Computed values

## AgCuOS in P2_1/m
DFT-r2SCAN results
resistivity times mean free path along worst axis: 27.3 ×10⁻¹⁶ Ω m²

## Mn4AuGeC2 in P-6m2
DFT-r2SCAN results
resistivity times mean free path along worst axis: 46.2 ×10⁻¹⁶ Ω m²

## GdCo3Ga2 in P6/mmm
DFT-r2SCAN results
resistivity times mean free path along worst axis: 30.4 ×10⁻¹⁶ Ω m²
spin polarisation of current: -48 %

## YMgCu2Ge2 in P-3m1
DFT-r2SCAN results
resistivity times mean free path along worst axis: 16.9 ×10⁻¹⁶ Ω m²

## Hf5Ru4Ag in P4/mmm
DFT-r2SCAN results
resistivity times mean free path along worst axis: 41.5 ×10⁻¹⁶ Ω m²

## ScAu5 in Cmmm
DFT-r2SCAN results
resistivity times mean free path along worst axis: 17.1 ×10⁻¹⁶ Ω m²

## CrNi2Ru in Pmmn
DFT-r2SCAN results
resistivity times mean free path along worst axis: 18.6 ×10⁻¹⁶ Ω m²

## SrIrPtAl2 in P4/nmm
DFT-r2SCAN results
resistivity times mean free path along worst axis: 33.9 ×10⁻¹⁶ Ω m²

## Ca10Sb4O3 in I4/mmm
DFT-r2SCAN results
resistivity times mean free path along worst axis: 273 ×10⁻¹⁶ Ω m²

## Ba2Ca3Rh2 in C2/m
DFT-r2SCAN results
resistivity times mean free path along worst axis: 47.4 ×10⁻¹⁶ Ω m²

## Ta2FeAl3 in P63/mmc
DFT-r2SCAN results
resistivity times mean free path along worst axis: 26.1 ×10⁻¹⁶ Ω m²

## RuCuZn3 in Cmcm
DFT-r2SCAN results
resistivity times mean free path along worst axis: 19.0 ×10⁻¹⁶ Ω m²